First-principles data

rock-salt AgF [Fm-3m] by PET-OMat (a learned potential that was trained on PBE), at its own relaxed structure and not DFT's → formation energy -0.95 eV per atom [expt.: formation enthalpy -202.9 kJ/mol (298 K)]
CaTi2O4-type MgAl2O4, F_{O} center, site 4c at 0 0.45 0.25 by r²SCAN with HSE06 band edges (remark: further charges may be stable) → unpaired electrons (charge +1) 0.00, unpaired electrons (charge 0) 1